DFT results

Compound  Space group  Theory  450 nm reflectance [%]  550 nm reflectance [%]  633 nm reflectance [%]  650 nm reflectance [%]
orthorhombic AuRhLaCa  Amm2, orthorhombic  r²SCAN  51  54  56  56
tetragonal TcCePH  P4/nmm, tetragonal  r²SCAN  38  44  48  48
tetragonal AuMg₄Ba₂Ge₃  P4̄m2, tetragonal  r²SCAN  47  36  39  39
rhombohedral ZnTiHfC  R3m, rhombohedral  r²SCAN  47  38  48  49
hexagonal InTa₃B₂  P6₃/mmc, hexagonal  r²SCAN  45  47  52  53
tetragonal ZnBaSb₂  I4/mmm, tetragonal  r2SCAN+rVV10  44  31  27  27
cubic SnInRh  F4̄3m, cubic  r²SCAN  47  42  40  41
orthorhombic Zn₂RhLa₅  Pbam, orthorhombic  r²SCAN  54  59  60  61